{"formula": "B₃N₂P", "sg": "I4̄m2", "case": "(110) biaxial strain, ε = -1.5%", "xc": "r2SCAN", "theoretical E_gap [eV]": 1.47}
{"formula": "PbGa₁₂O₁₉", "sg": "P6₃/mmc", "xc": "HSE06", "theoretical E_gap [eV]": 4.04}
{"formula": "Ni₂CuZn₂Pb", "sg": "P4/nmm", "xc": "r2SCAN", "average volume per atom [A^3/atom]": 15.2}
{"formula": "CsBiBeCl₆", "sg": "P3", "xc": "r²SCAN+rVV10", "electron effective mass m* [m0]": 2.30}
{"formula": "V₅Se₄", "sg": "C2/m", "xc": "r2SCAN", "root-mean-square displacement of V along one axis at 298 K [Å]": 0.078, "root-mean-square displacement of Se along one axis at 298 K [Å]": 0.079}
{"formula": "zircon-type ScVO₄", "case": "temperature: 300 K", "xc": "r2SCAN", "κ_lat [W/(m·K)]": 3.9, "κ_L (isotopically pure) [W/(m·K)]": 3.9, "lattice thermal conductivity including grain-boundary scattering (100 nm grains) [W/(m·K)]": 3.5, "thermal diffusivity due to phonons [mm²/s]": 1.5, "isochoric heat capacity per unit volume [MJ/(m³ K)]": 2.59, "anharmonic phonon line width in % of frequency (heat-capacity-weighted average)": 4.0}
{"formula": "Ag₂MnI₄", "sg": "P4̄2m", "xc": "HSE06", "theoretical E_gap [eV]": 3.36}
{"formula": "IrPt₂Cu", "sg": "Cmmm", "xc": "r2SCAN", "⟨V_Bader⟩(Ir) [Å3]": 15.0, "⟨V_Bader⟩(Pt) [Å3]": 15.8, "⟨V_Bader⟩(Cu) [Å3]": 10.1}
{"formula": "Eu₃Re₂O₁₀", "sg": "C2/m", "xc": "HSE06", "theoretical energy gap for one spin direction [eV]": 2.06}
{"formula": "BeGeAsP", "sg": "I2₁2₁2₁", "xc": "r2SCAN", "remark": "signs depend on the cell's orientation", "piezoelectric coefficient e14 [C/m2]": 0.14, "piezoelectric coefficient e25 [C/m2]": 0.15, "piezoelectric coefficient e36 [C/m2]": 0.14}
{"formula": "SrAgF₆", "sg": "P1̄", "xc": "r²SCAN+SOC", "μ_orb of Ag (spins ∥ [1 0.84 0.59]) [μB]": 0.005, "μ_orb of Ag (spins ∥ [1 −0.27 −0.43]) [μB]": 0.061}
{"formula": "CeAg₂HgCl₈", "sg": "P2/m", "xc": "r²SCAN+rVV10", "principal EFG component V_zz at the Ag site [×10²¹ V/m²]": -0.31}
{"formula": "AcGa(PO₄)₂", "sg": "P3̄", "xc": "r2SCAN", "hole eff. mass (ab plane) [m0]": 2.2, "c-axis hole effective mass [m0]": 1.9}
{"formula": "AlYO₃", "sg": "R3̄", "xc": "PBEsol", "static dielectric constant κ": 15.4, "measured": "AlYO3 (orthorhombic, Pnma): static permittivity = 16 (at 1 MHz)"}
{"formula": "MnZrSe3", "sg": "P21/m", "xc": "r²SCAN+rVV10", "effective mass of holes at an angle of 14° to [101̄] [m0]": 0.38, "effective hole mass parallel to b [m0]": 0.88, "effective mass of holes at an angle of 6° to [101] [m0]": 2.0}
{"formula": "Ag₁₅InGa₄", "sg": "P4/mmm", "xc": "r2SCAN", "theoretical E_gap [eV]": 0.00}
{"formula": "LuGaTe3", "sg": "Cmc21", "xc": "BEEF-vdW", "theoretical E_gap [eV]": 0.48}
{"formula": "MgInF₅", "sg": "C2/c", "xc": "r2SCAN", "α_e": 4.36, "electron polaron binding energy [meV]": 222, "conduction-band polaron mass [m0]": 1.7, "averaged LO-phonon energy E_LO [meV]": 48}
{"formula": "LaMgNi₂Zn₂", "sg": "P3̄m1", "xc": "r2SCAN", "principal EFG component V_zz at the La site [×10²¹ V/m²]": -6.89, "electric field gradient asymmetry η at the lanthanum nucleus": 0.00, "magnitude of e²qQ/h at the La site [MHz]": 34.3, "highest ν_NQR(La) [MHz]": 7.36, "principal EFG component V_zz at the Mg site [×10²¹ V/m²]": 1.01, "electric field gradient asymmetry η at the magnesium nucleus": 0.00}
{"formula": "C13H10Cl2O3S", "sg": "P-1", "xc": "r²SCAN+rVV10", "shear modulus G [GPa]": 4.6, "Young's modulus (Y) [GPa]": 12.2, "Poisson's ratio σ": 0.33, "theoretical density [g/cm^3]": 1.66, "modulus of hydrostatic compression [GPa]": 11.2, "A_U": 1.6}
{"formula": "Cu(HSeO₃)₂·2H₂O", "sg": "P2₁/c", "xc": "r²SCAN+rVV10", "root-mean-square displacement of Cu along one axis at 298 K [Å]": 0.111, "root-mean-square displacement of H along one axis at 298 K [Å]": 0.179, "root-mean-square displacement of Se along one axis at 298 K [Å]": 0.099, "root-mean-square displacement of O along one axis at 298 K [Å]": 0.128}
{"formula": "HgGeTe", "sg": "P3m1", "case": "holes in the valence band", "xc": "HSE06+SOC", "600 K Seebeck coefficient when doped to 1e+18 carriers per cubic centimeter [μV/K]": -10, "600 K Seebeck coefficient when doped to 1e+19 carriers per cubic centimeter [μV/K]": -10, "600 K Seebeck coefficient when doped to 1e+20 carriers per cubic centimeter [μV/K]": -10, "600 K Seebeck coefficient when doped to 1e+21 carriers per cubic centimeter [μV/K]": -9}
{"formula": "TiGe2O6", "sg": "C2/c", "case": "Cl on O's site, site 8f at 0.13 0.48 0.94", "xc": "r²SCAN with HSE06 band edges", "remark": "further charges may be stable", "(+/0) donor level above the valence band [eV]": 3.92, "(+/0) donor level below the conduction band [eV]": 1.21}
{"formula": "As₂Se₃", "sg": "P3̄m1", "xc": "r²SCAN+SOC", "remark": "The undoped crystal's own electrons and holes change the coefficient by 10 μV/K or more up to 10¹⁸ per cm³ at 600 K and up to 10¹⁹ at 900 K, and the second set's often at heavier doping and lower temperature too. Those values, of which some even have their sign reversed, hang on the gap, and on giving electrons and holes the same relaxation time. r2SCAN usually makes a gap too narrow. HSE06 gives these bands a gap of 0.83 eV", "intrinsic Seebeck coefficient at 600 K [μV/K]": -187, "intrinsic Seebeck coefficient at 900 K [μV/K]": -110}
{"formula": "BaCdAsF", "sg": "P4/nmm", "case": "uniaxial strain ∥ [001]: -0.75%", "xc": "LDA", "average volume per atom [A^3/atom]": 21.8}
{"formula": "Cs₂RbFe(CN)₆", "sg": "P2₁/c", "xc": "r2SCAN", "electron occupation of the 5p subshell per cesium atom": 6.0, "centroid of the occupied Cs 5p PDOS (E_VBM = 0) [eV]": -6.91, "electron occupation of the 4p subshell per rubidium atom": 6.0, "centroid of the occupied Rb 4p PDOS (E_VBM = 0) [eV]": -8.89, "electron occupation of the 3d subshell per iron atom": 6.6, "centroid of the occupied Fe 3d PDOS (E_VBM = 0) [eV]": -2.15}
{"formula": "HfNb₂Te₉", "sg": "P2₁/m", "case": "wavelength: 633, thickness: 10", "xc": "r²SCAN, for the best-conducting or the mean polarisation", "remark": "above a zero of ε1 at 2.02 eV that is too damped to count", "lowest plasmon energy (best-conducting or mean polarization) [eV]": 18.09}
{"formula": "FrNiTiOF₅", "sg": "Imma", "xc": "r²SCAN+U", "E_f [eV per atom]": -3.05}
{"formula": "Ba₂ScAlO₅", "sg": "Cm", "xc": "r2SCAN", "electron effective mass along a direction 3° from [100] [m0]": 0.66, "effective electron mass in the b direction [m0]": 0.79, "effective electron mass at 3° to the ab-plane normal [m0]": 1.0}
{"formula": "Mg₃Te₂Se", "sg": "Cc", "xc": "derived from AMSET without the carriers' screening of phonons (r²SCAN's bands fitted to HSE06's, with spin-orbit coupling), and from the phonons' Boltzmann equation (r²SCAN+rVV10)", "figure of merit zT at 600 K and optimal hole doping, with κ_l scaled from its 300 K value": 0.073}
{"formula": "TaCoGe", "sg": "Pnma", "xc": "r2SCAN", "bandgap calculated with spin–orbit coupling (SOC) [eV]": 0.00}
{"formula": "La₂O₂(O₂)", "sg": "C2/m", "case": "substitutional chlorine impurity at the oxygen site, site multiplicity 4, Wyckoff letter i, coordinates 0.43, 0, 0.57", "xc": "r²SCAN with HSE06 band edges", "PL band width W(300 K) for electron capture by the 0 state [eV]": 0.71}